Computed values

We ran GGA-PBE on CoSi3BP4 (P1) and found that its unit-cell volume is 132.9 Å³, its number of formula units Z is 1 and its volume per atom is 14.77 Å³. When Ba2SrCaTi4O12 (I4/mmm) is calculated with GGA-PBEsol, the unit-cell volume is 484.9 Å³ and the number of atoms in the cell is 40. When ZrNbAl2Ga2 (Imm2) is calculated with r²SCAN, the unit-cell volume (Z = 2) is 195.4 Å³. When Cu2Al2Se3S (C2) is calculated with HSEsol, the unit-cell volume (16 atoms) is 326.9 Å³ and the volume per atom is 20.43 Å³. We ran BLYP on HfZr2Nb2N5 (I4mm) and found that its unit-cell volume (20 atoms) is 240.3 Å³. When Ni8ZnSi2 (Immm) is calculated with r²SCAN, the unit-cell volume (22 atoms) is 241.6 Å³ and the volume per atom is 10.98 Å³. We ran GGA-PBEsol on BaSr2In3Sn3H3 (R3) and found that its unit-cell volume (hexagonal axes, 36 atoms) is 876.1 Å³. When SrCaZn2Si2 (P-3m1) is calculated with PET-OMat-S (machine-learned potential), the unit-cell volume (6 atoms) is 136.8 Å³. When K2Ag2SnSe4 (P2/c) is calculated with r2SCAN+rVV10, the unit-cell volume is 494.5 Å³ and the number of atoms in the cell is 18. We ran r²SCAN on BaBi2O6 (P-31m) and found that its unit-cell volume is 157.8 Å³ and its number of formula units Z is 1. When MoAg (Pm-3m) is calculated with PET-OMat-S (machine-learned potential), the unit-cell volume (Z = 1) is 33.29 Å³. When Nb3W5 (Im-3m) is calculated with GGA-PBEsol, the unit-cell volume (16 atoms) is 260.0 Å³. We ran revPBE+D3(BJ) on InAlPSb (Pmm2) and found that its unit-cell volume (4 atoms) is 105.8 Å³. We ran r²SCAN on HfTi2Nb4Mo (R3m) and found that its unit-cell volume (hexagonal axes, Z = 3) is 427.9 Å³ and its volume per atom is 17.83 Å³. When Cs3Bi3Te2SSe3 (Cm) is calculated with HISS, the unit-cell volume (24 atoms) is 858.1 Å³. We ran r2SCAN+rVV10 on MoO2Cl2 (Pmc2_1) and found that its unit-cell volume is 239.1 Å³ and its number of atoms in the cell is 10. When Ni3Ga2Al (P6/mmm) is calculated with r²SCAN, the unit-cell volume is 82.86 Å³ and the number of atoms in the cell is 6. When BaCO3 (R3m) is calculated with MACE-MPA-0+D3(BJ) (machine-learned potential), the unit-cell volume (hexagonal axes, Z = 3) is 233.5 Å³. When AuCN (P6mm) is calculated with PBEsol+D3(BJ), the unit-cell volume is 45.31 Å³ and the number of atoms in the cell is 3. When SnSi7 (Amm2) is calculated with GGA-PBEsol, the unit-cell volume is 346.1 Å³ and the number of formula units Z is 2. We ran r²SCAN on YNi3Si2 (C2/m) and found that its unit-cell volume (Z = 6) is 501.1 Å³ and its volume per atom is 13.92 Å³. When MoCuZn2 (P4/mmm) is calculated with r2SCAN+SOC, the unit-cell volume (Z = 1) is 53.94 Å³. We ran revPBE+D3(BJ) on MgZnO2 (P-6m2) and found that its unit-cell volume is 45.49 Å³, its number of atoms in the cell is 4 and its volume per atom is 11.37 Å³. When Be2ThB2O7 (Pmn2_1) is calculated with r²SCAN, the unit-cell volume (24 atoms) is 201.6 Å³.